Computed values

CrCuO8P2 (#11) | r2SCAN+U | mean Bader basin volume (Cu): 9.4 Å³ | mean Bader basin volume (Cr): 7.2 Å³ | mean Bader basin volume (P): 2.8 Å³ | mean Bader basin volume (O): 13.8 Å³
AlPt2SiSr (#129) | r2SCAN | states at the Fermi level per eV per atom of its element (Sr 4d): 0.51 | states at the Fermi level per eV per atom of its element (Pt 5d): 0.34 | states at the Fermi level per eV per atom of its element (Al 3p): 0.64 | states at the Fermi level per eV per atom of its element (Si 3p): 0.47
B2BaO6Zr (#167), conduction electrons | HSE06 + spin-orbit coupling | Seebeck coefficient at 600 K (doping 1e+18 per cm³): -638 μV/K | Seebeck coefficient at 600 K (doping 1e+19 per cm³): -440 μV/K | Seebeck coefficient at 600 K (doping 1e+20 per cm³): -248 μV/K | Seebeck coefficient at 600 K (doping 1e+21 per cm³): -92 μV/K
ThTeF2 (Pmmn) | SCAN | computed smallest direct gap: 1.629 eV
Ba2Au4In3Bi (P-4m2) | r2SCAN | unscreened plasma energy of free electrons: 3.39 eV | least unscreened plasma energy over polarisations: 2.24 eV | lowest plasmon: 9.92 eV | plasmonic quality −ε1/ε2 at 633 nm: 0.60 | sunlight absorbed by an opaque piece: 35 % | daylight through a 10 nm film: 29 %
SrBr2 (P42/mnm) | derived from diffusion Monte Carlo on cohesion (with LDA's fixed nodes) and from the RPA on formation and cohesion (on r2SCAN's orbitals) | shortfall of the RPA's cohesive energy: 0.23 eV per atom
GeSn2 (#138) | HSE06 with spin-orbit coupling | band gap by HSE06 with spin-orbit coupling: 0.81 eV | inversion energy by HSE06 (negative if inverted): 0.87 eV | topological band gap by HSE06: 0.00 eV
CuNaO8S2 (#12) | HSE06 | computed least direct gap: 1.78 eV
GaMn2N (#12) | r2SCAN | interband ε2 (0.5 eV): 83 | interband ε2 (0.75 eV): 54 | interband ε2 (1 eV): 40 | interband ε2 (1.25 eV): 31 | interband ε2 (1.5 eV): 25 | interband ε2 (2 eV): 19
Be2Nb3 (#127) | r2SCAN | states at the Fermi level per eV per atom of its element (Nb 4d): 0.98
AuMg2Y (#63) | r2SCAN | volume: 22.8 Å³ per atom
KF·2H2O (#26), F monovacancy | DD-RSH-CAM | transition level above valence band (+1/-1): 9.00 eV | transition level below conduction band (+1/-1): 2.60 eV
GaLu2Te (#166) | PET-MAD-S 1.6 (machine-learned potential) | elastic constant C44: 50.31 GPa | Poisson's ratio (Hill average): 0.319 | longitudinal speed of sound in a polycrystal: 3.224 km/s | transverse speed of sound in a polycrystal: 1.664 km/s | elastic Debye temperature: 187.2 K
BaIn2Pd2 (#139) | r2SCAN | mean Bader charge (Ba): 1.32 e | mean Bader charge (Pd): -0.80 e | mean Bader charge (In): 0.14 e
Cr (110) on a LaPO4 (001) (monazite structure) substrate | r2SCAN+rVV10 (remark: this method failed a lab check: a work of adhesion's change between two substrates) | work of separation: 1.25 J/m² | work of adhesion (at most twice the metal's surface energy): 1.25 J/m² | contact angle: 127 degrees
SrCoSi (P4/nmm) | PET-OMat-S (machine-learned potential) | lowest optical phonon at the zone centre (negative if imaginary): 82.45 cm⁻¹
Hf3Bi2Te2 (C2/m) | r2SCAN+rVV10 | wavelength (dip in reflectance): 610 nm | reflectance (dip in reflectance): 39 %
Al3MoO6 (#148) | r2SCAN | density: 4.97 g/cm³ | cohesive energy: 6.27 eV/atom
CsHoS2 (#166), conduction electrons | r2SCAN + spin-orbit coupling | Seebeck coefficient at 600 K (doping 1e+18 per cm³): -602 μV/K | Seebeck coefficient at 600 K (doping 1e+19 per cm³): -404 μV/K | Seebeck coefficient at 600 K (doping 1e+20 per cm³): -214 μV/K | Seebeck coefficient at 600 K (doping 1e+21 per cm³): -70 μV/K
AmCl6Cs2Cu (#225) | r2SCAN+rVV10 | net magnetic moment: 0.60 μB per atom
Ca2O6PtSn (#14), Al substituting for Sn | r2SCAN with HSE06 band edges (remark: further charges may be stable) | transition level above valence band (0/-1): 0.45 eV | transition level below conduction band (0/-1): 2.31 eV
C11H12O2S2 (#4) | r2SCAN+rVV10 | bulk over shear modulus: 2.92 | longitudinal sound speed: 3.24 km/s | transverse sound speed: 1.57 km/s | mean sound speed: 1.77 km/s | Debye temperature: 246 K | minimum lattice thermal conductivity: 0.77 W/(m K)
HfZrSn (P4/nmm) | r2SCAN | computed band gap: 0.00 eV
Br3Mo (#59) | vdW-DF-cx | formation energy: -0.54 eV per atom [measured: Br3Mo (phase not stated): formation enthalpy = -283.7 kJ/mol, or -0.7351 eV/atom (298.15 K, equilibrium measurements)]